DFT results

Q: What does r2SCAN+D4 give for gallium selenide (GaSe) in No. 12?
A: The energy relative to competing phases is 32 meV/atom.

Task: estimate the r2SCAN+U result for lithium iron(III) oxide (LiFeO$_2$) in No. 4.
Answer: energy relative to competing phases 34 meV/atom